Computed values

hexagonal Ni2P by rev-vdW-DF2 → magnetization M 0.00 μB per atom